Calculated properties

We ran r2SCAN+rVV10 on KTlPb2Br6 [R3] and found that its unit-cell volume (hexagonal axes) is 1120 Å³ and its number of formula units Z is 3.

We ran DFT-LDA on CaCdF4 [P4/mmm] and found that its unit cell volume (6 atoms) is 74.63 Å³.

When ZrTeS [C2/m] is calculated with r2SCAN+rVV10, the cell volume V is 329.5 Å³ and the number of atoms in the cell is 12.

We ran MACE-MPA-0 (machine-learned potential) on V5Se4 [I4/m] and found that its conventional cell volume (Z = 2) is 287.7 Å³.

We ran DFT (PBE) on Sc4GaN5 [I4/mmm] and found that its unit-cell volume is 225.1 Å³ and its number of formula units Z is 2.

When SrSnS3 [Pnma] is calculated with r2SCAN meta-GGA, the unit cell volume is 459.6 Å³ and the number of atoms in the cell is 20.

We ran r2SCAN meta-GGA on Zn2As2O7 [C2/c] and found that its unit cell volume is 543.8 Å³, its number of formula units Z is 4 and its volume per atom is 12.36 Å³.

When RuOS [Pmn21] is calculated with DFT (PBEsol), the cell volume V (Z = 2) is 71.62 Å³.

We ran PET-OMat (a learned potential that was trained on PBE), at its own relaxed structure and not DFT's on Pt2B [P63/mmc] and found that its unit cell volume is 78.12 Å³ and its number of atoms in the cell is 6.

When HgAl2S4 [I-42m] is calculated with r2SCAN+rVV10, the unit cell volume is 308.8 Å³, the number of atoms in the cell is 14 and the volume per atom is 22.06 Å³.

When Pd7Te [Fm-3m] is calculated with DFT (PBEsol), the cell volume V is 489.1 Å³, the number of atoms in the cell is 32 and the volume per atom is 15.28 Å³.

We ran r2SCAN+D3(BJ) on C6H16Al2Cl4N2 [P-1] and found that its volume of the conventional unit cell is 335.5 Å³ and its number of atoms in the cell is 30.

We ran PET-OMAD-S (machine-learned potential) on fcc Ag and found that its volume of the conventional unit cell (4 atoms) is 66.40 Å³ and its volume per atom is 16.60 Å³.

When C12H15NO8S [P21] is calculated with r2SCAN+rVV10, the volume of the conventional unit cell (Z = 2) is 684.5 Å³.

We ran r2SCAN meta-GGA on TbCoSi3 [I4mm] and found that its volume of the unit cell is 154.9 Å³, its number of formula units Z is 2 and its volume per atom is 15.49 Å³.

When Nd10Au3As8O10 [I4/m] is calculated with r2SCAN meta-GGA, the unit-cell volume (62 atoms) is 1250 Å³.

We ran r2SCAN meta-GGA on BaRuPF [P4/nmm] and found that its conventional cell volume is 156.1 Å³, its number of atoms in the cell is 8 and its volume per atom is 19.51 Å³.

We ran r2SCAN meta-GGA on RaBi2Nb2O9 [Fmm2] and found that its unit cell volume (56 atoms) is 819.3 Å³.

We ran DFT (PBEsol) on SrRuPb2O6 [R-3] and found that its volume of the conventional unit cell (hexagonal axes) is 435.2 Å³, its number of atoms in the cell is 30 and its volume per atom is 14.51 Å³.

When MnFe5Al6 [P4/mmm] is calculated with PET-OMat-S (machine-learned potential), the unit-cell volume is 144.4 Å³ and the number of formula units Z is 1.

When In3GaSe4 [R3m] is calculated with PET-MAD-S 1.6+D3(BJ) (machine-learned potential), the unit cell volume (hexagonal axes) is 671.7 Å³ and the number of formula units Z is 3.

We ran PBEsol+D3 on MgLi2SiS4 [I-42m] and found that its cell volume (Z = 2) is 308.5 Å³.

We ran DFT (PBEsol) on Cs2Pb2Cl3IBr2 [Pmm2] and found that its conventional cell volume is 393.2 Å³, its number of atoms in the cell is 10 and its volume per atom is 39.32 Å³.

We ran HSE06 hybrid DFT on Ca5(BO3)3F [Cm] and found that its unit cell volume is 455.8 Å³ and its number of formula units Z is 2.

When U2BiN2 [I4/mmm] is calculated with DFT (PBEsol), the cell volume is 182.9 Å³, the number of formula units Z is 2 and the volume per atom is 18.29 Å³.

We ran PET-MAD-S 1.6 (machine-learned potential) on CuPt-type GaAs0.5Sb0.5 and found that its unit cell volume (hexagonal axes) is 310.0 Å³ and its number of atoms in the cell is 12.

We ran PBE+D3(BJ) on ordered In0.25Ga0.75S [P3m1] and found that its unit cell volume (16 atoms) is 363.1 Å³ and its volume per atom is 22.70 Å³.

When Zr14NbAg2Hg2Sn [P42/m] is calculated with r2SCAN+rVV10, the unit-cell volume (40 atoms) is 846.4 Å³ and the volume per atom is 21.16 Å³.

When LaScAu2Ga2 [C2/m] is calculated with r2SCAN meta-GGA, the unit cell volume (Z = 2) is 252.4 Å³.

We ran r2SCAN+rVV10 on Pd5Te4 [I4/m] and found that its cell volume V is 375.5 Å³ and its number of formula units Z is 2.

We ran DFT (PBEsol) on C15 LaPt2 [Fd-3m] and found that its conventional cell volume (24 atoms) is 464.4 Å³ and its volume per atom is 19.35 Å³.

We ran r2SCAN+rVV10 on K3CrPu3S8 [R-3m] and found that its conventional cell volume (hexagonal axes, Z = 3) is 1199 Å³ and its volume per atom is 26.64 Å³.